Calculated properties

Calculations on Ba6Cd2In in Fmmm with r2SCAN yield an electrons per atom (filled shells, In 5p) of 3.4 and a band centre from the Fermi level (filled shells, In 5p) of -0.90 eV.